formula & space group & system & functional & averaged surface energy E_surf [J/m²] & isotropic part of the mean tensile surface stress [N/m] \\
\hline
Ag2Ca3Sr2 & C2/m & (20-1) slab, outermost layer Sr, subsurface Sr and, on the other side, outermost layer Ca, subsurface Ag, Ca and Ag & r2SCAN meta-GGA & 0.49 & 0.2 \\